We ran r²SCAN+rVV10 on ZrCl4 (Pca21) and found that its spontaneous polarisation is 0.0 μC/cm², its switching barrier upper bound is 3.0 meV/atom, its polar well depth upper bound is 3.0 meV/atom and its non-polar reference's energy above the crystal is 3.0 meV/atom.
We ran r²SCAN on Sr2ErCu2GaO7 (Ima2) (remark: 4f levels left out) and found that its spontaneous polarisation is 23.1 μC/cm², its switching barrier upper bound is 42.1 meV/atom, its polar well depth upper bound is 42.1 meV/atom, its ideal switching field upper bound is 35.6 MV/cm and its non-polar reference's energy above the crystal is 42.1 meV/atom.